Calculated properties

We ran r2SCAN+rVV10 on La4Te2S3 (space group Cmce) and found that its fraction of incident sunlight absorbed by an opaque specimen is 68 %, its daylight transmission at 10 nm thickness is 71 %, its hyperbolic bandwidth is 0.00 eV and its absorptive part ε2 of the interband dielectric function averaged from 800 to 2500 nm is 15. We ran r²SCAN on CaTa4S8 (space group P63/mmc, no. 194) and found that its fraction of incident sunlight absorbed by an opaque specimen is 70 %, its daylight transmission at 10 nm thickness is 63 %, its hyperbolic bandwidth is 0.70 eV and its absorptive part ε2 of the interband dielectric function averaged from 800 to 2500 nm is 2.2.